First-principles data

## BeSiO3 [C2221]
r2SCAN0 results
total spin moment per formula unit: 0.00 μB

## Yb3Li3Sb2As [No. 189]
r2SCAN meta-GGA results
total spin moment per formula unit: 0.00 μB

## CdBeTe2 (cadmium beryllium telluride) [No. 115]
r2SCAN+rVV10 results
total spin moment per formula unit: 0.00 μB

## InNbO3 (indium niobium oxide) [No. 14]
r2SCAN meta-GGA results
total spin moment per formula unit: 0.00 μB

## AgCs2SbTe4 [No. 70]
r2SCAN meta-GGA results
total spin moment per formula unit: 0.00 μB

## FeNi3S4 (iron nickel sulfide) [No. 215]
BEEF-vdW results
total spin moment per formula unit: 0.64 μB

## Mn3AlC (manganese aluminum carbide) [No. 63]
r2SCAN meta-GGA results
total spin moment per formula unit: 8.12 μB

## Rh3Sn2B (rhodium tin boride) [No. 191]
DFT (PBEsol) results
total spin moment per formula unit: 0.00 μB